{"compound": "NbPt2", "space_group": "Fd-3m", "method": "PET-OMat-S (machine-learned potential)", "longitudinal acoustic velocity (polycrystalline average) [km s⁻¹]": 4.827, "polycrystalline transverse sound velocity [km s⁻¹]": 2.539, "θD from the mean sound velocity [K]": 329.8}
{"compound": "Ni2Pt7", "space_group": "P-31m", "method": "r2SCAN", "density [g/cm3]": 18.78, "formation energy with respect to competing phases [meV/atom]": -7, "atomisation energy per atom [eV/atom]": 5.52, "D(EF) [per eV per atom]": 0.65}
{"compound": "SrNiGe2", "space_group": "Cmcm", "method": "r2SCAN", "magnetization M [μ_B/atom]": 0.0}
{"compound": "Zn7S3Te4", "space_group": "Imm2", "method": "PBEsol", "hole eff. mass (directional harmonic avg.) [m0]": 0.316, "polycrystalline shear modulus in the Voigt-Reuss-Hill approximation [GPa]": 27.53, "E_Hill [GPa]": 71.36, "Voigt-Reuss-Hill Poisson ratio ν_VRH": 0.296, "longitudinal acoustic velocity (polycrystalline average) [km s⁻¹]": 4.242}